Calculated properties

At the r2SCAN+rVV10 shifted to the HSE06 gap level, CsHPd (Cmcm, #63) shows a calculated offset of the absorption onset above the band gap of 0.03 eV, a direct absorption onset at α = 10 μm⁻¹ of 2.55 eV, a direct optical absorption coefficient α at λ = 589 nm of 0.00 per μm and a η_max of an ideal 0.5 μm thick solar cell (direct transitions only) of 17.8 %.
At the r2SCAN with HSE06 band edges level, an O self-interstitial (O_i) in CaO4Y2 (Cmcm, #63) (growth conditions most conducive to defect formation) shows an energy of formation for net charge +1 with the electron chemical potential at the VBM of 1.14 eV, an energy of formation for net charge 0 with the electron chemical potential at the VBM of 2.00 eV, an energy of formation for net charge -1 with the electron chemical potential at the VBM of 4.95 eV and an energy of formation for net charge -2 with the electron chemical potential at the VBM of 7.51 eV.